Calculated properties

With r2SCAN+rVV10 with HSE06 band edges, we obtain for ZrB₂(0001) (P6/mmm) on a Zr₃N₄(100) (Pnma) substrate (remark: this method failed a lab check: a barrier's change between two metals on one substrate) an electron barrier of 0.55 eV and a hole barrier of 1.41 eV.

Calculations on monoclinic OTi in C2/m, #12 with r2SCAN+U yield a largest atomic moment of 0.74 μB and a magnetisation of 0.00 T.

With r2SCAN+rVV10, we obtain for Br₁₀MnY₆ in P1̄, #2 an energy of formation of -1.68 eV/atom.

With r²SCAN, we obtain for AuPt₂Zn₇ in P3m1, #156 a states at the Fermi level per eV per atom of its element (Pt 5d) of 0.17, a states at the Fermi level per eV per atom of its element (Au 5d) of 0.053 and a states at the Fermi level per eV per atom of its element (Zn 3d) of 0.007.

With r2SCAN+U+rVV10 shifted to the HSE06 gap, we obtain for LiV₂F₁₀·2H₂O in P1, #1 a refractive index at 589 nm (at 30° from a) of 1.65, a refractive index at 589 nm (at 22° from b) of 1.69 and a refractive index at 589 nm (at 17° from c) of 1.74.

Calculations on GeNbTi in P4/nmm, #129 with PET-OMAD-S (machine-learned potential) yield an energy relative to the P-62m structure of 61.58 meV/atom.

Calculations on Ac₂CsLiO₄ in Cmcm, #63 with r²SCAN yield a hole mass (along a) of 1.7 m_e, a hole mass (along b) of 4.3 m_e and a hole mass (along c) of 6.0 m_e.

Calculations on Pd₅Ti₃ in P4/mmm, #123 ((001) in-plane biaxial strain of +1.5%) with PBEsol yield a volume of 15.3 Å³/atom.